LiTlMnCl6 (P312) by r²SCAN+U+rVV10 → mean spins with what they induce (Mn) 5 μB
TlSn2VCl8 (P-1) by r²SCAN+U+rVV10 → mean spins with what they induce (V) 2 μB